Calculated properties

Calculations on tetragonal GeMn6Si (P4/mmm, #123) with DFT-r2SCAN yield an interband ε2 (0.5 eV) of 33, an interband ε2 (0.75 eV) of 25, an interband ε2 (1 eV) of 23, an interband ε2 (1.25 eV) of 21, an interband ε2 (1.5 eV) of 25 and an interband ε2 (2 eV) of 22.
Calculations on L12 ZrAl3 (Pm-3m) (at 3 GPa) with SevenNet-0 (machine-learned potential) yield a lowest optical phonon at the zone centre (negative if imaginary) of 203.9 cm⁻¹.